1. Ti2Pb2P3Cl3 (P-6m2): r2SCAN+SOC unit cell volume 210.3 Å³, number of formula units Z 1, volume per atom 21.03 Å³
2. CaP2 (P21/m): r2SCAN conventional cell volume 122.4 Å³, number of atoms in the cell 6
3. CuHg2GaTe3S (Cm): PBEsol volume of the unit cell (Z = 2) 447.9 Å³
4. Ag3SAt (P21): r2SCAN+rVV10 unit cell volume (Z = 2) 248.0 Å³